ordered In0.5Ga0.5BN2 (space group No. 38) (ε = +3.6% along [010], all other strain components zero) was studied in DD-RSH-CAM, where its calculated bandgap energy equals 3.28 eV. Within HSE06, VTe2 (space group No. 186) (at a pressure of 0.5 GPa) is found to have a calculated bandgap energy of 0.00 eV. Within SCAN0, GaInO3 (space group No. 10) is found to have a calculated bandgap energy of 3.29 eV. Experimentally, GaInO3 (β-Ga2O3 type, C2/m) has a band gap of 3.3 eV (approximate). Within r2SCAN, Nb5Pd4As4 (space group I4/m) is found to have a calculated bandgap energy of 0.00 eV. Within HSE06, tetragonal scheelite BiVO4 (space group No. 88) is found to have a calculated bandgap energy of 3.29 eV. Within HSE06, Cu2ZnSi (space group No. 160) is found to have a calculated bandgap energy of 0.00 eV. Pd4Ag2ZnGa (space group P4/mmm) was studied in optB86b-vdW, where its calculated bandgap energy equals 0.00 eV. wulfenite (PbMoO4) (space group I41/a) was studied in PBEsol, where its calculated bandgap energy equals 2.57 eV. KBaB5O9 (space group No. 14) was studied in r2SCAN, where its calculated bandgap energy equals 5.57 eV. Ca4ZrO6 (space group No. 167) was studied in r2SCAN, where its calculated bandgap energy equals 4.06 eV. Ag2S (space group No. 63) was studied in HSE06, where its calculated bandgap energy equals 1.69 eV. In the lab, Ag2S (monoclinic, P21/c) shows a band gap of 1.0 eV. beta-Ba2TiO4 was studied in r2SCAN, where its calculated bandgap energy equals 4.80 eV. Within r2SCAN, Cu2IrGa (space group No. 216) is found to have a calculated bandgap energy of 0.00 eV. Hf2RuPdP2 (space group No. 8) was studied in HSE06, where its calculated bandgap energy equals 1.36 eV. 3C-SiC (space group F-43m) was studied in B3LYP, where its calculated bandgap energy equals 2.99 eV. In experiments on it, the band gap is 2.39 eV (cubic, 300 K). ordered GaP0.375Sb0.625 (space group No. 156) was studied in HSE06, where its calculated bandgap energy equals 0.00 eV.